Simulation summary

When magnesium tantalate (MgTa2O6) (P42/mnm, no. 136) is calculated with PBE0, the cell volume V is 204.8 Å³, the number of formula units Z is 2 and the volume per atom is 11.38 Å³.
When the strontium copper zinc antimonide Sr2CuZn2Sb3 (P63/mmc, no. 194) is calculated with DFT-r2SCAN, the cell volume V (16 atoms) is 429.9 Å³ and the volume per atom is 26.87 Å³.
We ran DFT-r2SCAN on the indium iridium oxide In2Ir2O7 (Fd-3m, no. 227) and found that its cell volume V is 1004 Å³, its number of formula units Z is 8 and its volume per atom is 11.40 Å³.
When Co5Pd3SiGe3 (P3m1) is calculated with DFT-PBEsol, the cell volume V (Z = 1) is 149.3 Å³.